Formula	Symmetry	Theory	Remark	Result
Gd₂Zn₂Cu	C2/m	HISS	-	unit cell volume (20 atoms) 434.3 Å³; volume per atom 21.72 Å³
MnBiS2Br	C2/m	DFT-PBEsol	not the ground state	unit cell volume 449.4 Å³; number of formula units Z 4
ordered Hf₀.₅Ti₀.₅O₂	Cmmm	DFT-r2SCAN	-	unit cell volume 137.0 Å³; number of atoms in the cell 12; volume per atom 11.42 Å³
HfNi5	Cmmm	HISS	-	unit cell volume 141.3 Å³; number of formula units Z 2; volume per atom 11.77 Å³
Ca3AlGa2Si2TaO14	C2	DFT-HSE06	-	unit cell volume (46 atoms) 563.4 Å³
Cd₂ZnTe₃	P6₃mc	bond-order (force field)	-	unit cell volume (12 atoms) 381.3 Å³; volume per atom 31.77 Å³
CsNaO	Pnma	r²SCAN+rVV10	-	unit cell volume (Z = 4) 258.0 Å³
SbAlO3	R3m	DFT-r2SCAN	-	unit cell volume (hexagonal axes, 15 atoms) 171.3 Å³
ilmenite LiNbO₃	-	DFT-PBE	-	unit cell volume (hexagonal axes, 30 atoms) 345.6 Å³
SrAlN	P4/nmm	DFT-HSE06	-	unit cell volume (6 atoms) 112.1 Å³
rhombohedral Zn₂GeO₄	-	SCAN	-	unit cell volume (hexagonal axes) 1671 Å³; number of atoms in the cell 126; volume per atom 13.26 Å³
ordered Ga₀.₅Al₀.₅P₀.₅Sb₀.₅	R3m	MACE-MPA-0 (machine-learned potential)	-	unit cell volume (hexagonal axes, 12 atoms) 298.1 Å³
rock salt YN	-	revM06	-	unit cell volume (Z = 4) 117.6 Å³
Sc₂IrAg	P4/mmm	MACE-MPA-0 (machine-learned potential)	-	unit cell volume (Z = 1) 72.31 Å³
HfV₃Ga₂N₂	P3m1	DFT-PBEsol	-	unit cell volume 98.64 Å³; number of formula units Z 1; volume per atom 12.33 Å³
FeO₂Br	C2/m	DFT-PBEsol	-	unit cell volume 102.8 Å³; number of atoms in the cell 8
Ca₃In₂Al	Cmmm	BEEF-vdW	-	unit cell volume 340.4 Å³; number of formula units Z 2
Si4B28O29S14	P3	r²SCAN+rVV10	-	unit cell volume 934.5 Å³; number of atoms in the cell 75; volume per atom 12.46 Å³
Ca₂SnPbAsP	P4mm	PET-OMat-S (machine-learned potential)	-	unit cell volume 168.3 Å³; number of formula units Z 1; volume per atom 28.04 Å³
TiCoNiCu	Pmmm	HSEsol	-	unit cell volume 44.82 Å³; number of atoms in the cell 4; volume per atom 11.20 Å³
β-cristobalite AlPO₄	F4̄3m	DFT-PBEsol	-	unit cell volume (Z = 4) 424.9 Å³
K₂S₃	Cmc2₁	PET-OMat-S (machine-learned potential)	-	unit cell volume 568.8 Å³; number of atoms in the cell 20; volume per atom 28.44 Å³
Al₂TaNbO₈	I4̄m2	MACE-MPA-0 (machine-learned potential)	-	unit cell volume 264.2 Å³; number of formula units Z 2
CaVGe₃	P6₃/mmc	SevenNet-0 (machine-learned potential)	-	unit cell volume (10 atoms) 194.0 Å³
La₃Au₃Bi₂SbH₃	R3	r²SCAN+D3(BJ)-ATM+SOC	-	unit cell volume (hexagonal axes) 772.2 Å³; number of formula units Z 3
PbSi₃CGe₃	Pmm2	DFT-PBEsol	-	unit cell volume (Z = 1) 161.6 Å³; volume per atom 20.20 Å³
ordered Na₀.₅Li₀.₅Ba₀.₂₅Sr₀.₇₅H₃	P4̄m2	DFT-PBE	-	unit cell volume 256.5 Å³; number of atoms in the cell 20
ordered In₀.₇₅Ga₀.₂₅Sb	I2₁2₁2₁	PET-OMat-S (machine-learned potential)	-	unit cell volume (32 atoms) 1114 Å³
Zr15GeO32	P1	DFT-PBEsol	-	unit cell volume (Z = 1) 529.4 Å³
Fe₂PdB₂	P4/mbm	DFT (LDA)	-	unit cell volume 90.18 Å³; number of formula units Z 2; volume per atom 9.018 Å³
ordered CoGa₀.₂Al₀.₈	P4/mmm	DFT-r2SCAN	-	unit cell volume 113.0 Å³; number of atoms in the cell 10; volume per atom 11.30 Å³
MoN	P6₃/mmc	PET-MAD-S 1.6 (machine-learned potential)	-	unit cell volume 80.06 Å³; number of formula units Z 4